zirconium niobium carbide ZrNb<sub>3</sub>C<sub>4</sub> in #65 by r²SCAN => energy above hull (E<sub>hull</sub>) 9 meV per atom, cohesive energy 7.67 eV per atom, total density of states (TDOS) at E<sub>F</sub> 0.36 per eV per atom, bare Sommerfeld coefficient 6.88 mJ/(mol K²), mass density 7.45 g cm⁻³
RbH3FPO4 in Pna21, #33 by r²SCAN => heat capacity C<sub>v</sub> at 50 K 52 J/(mol K), heat capacity C<sub>v</sub> at 100 K 80 J/(mol K), heat capacity C<sub>v</sub> at 200 K 112 J/(mol K), heat capacity C<sub>v</sub> at 298 K 137 J/(mol K), heat capacity C<sub>v</sub> at 600 K 188 J/(mol K), heat capacity C<sub>v</sub> at 1000 K 217 J/(mol K)